First-principles data

cubic MgInF3 (Pm-3m, cubic) was studied in G0W0@r2SCAN, where its quasi-particle gap from single-shot GW equals 5.17 eV.

Ba3Pb2(BO3)3Br (C2221) was studied in G0W0@r2SCAN, where its quasi-particle gap from single-shot GW equals 5.27 eV.

Within G0W0@r2SCAN, triclinic BGGS (BaGa2GeS6) (P1, triclinic) is found to have a quasi-particle gap from single-shot GW of 4.31 eV. In experiments on BaGa2GeS6 (trigonal, R3), the band gap is 3.26 eV.

tetragonal Rb2LiPtF5 (P4/mmm, tetragonal) was studied in G0W0@r2SCAN, where its quasi-particle gap from single-shot GW equals 6.18 eV.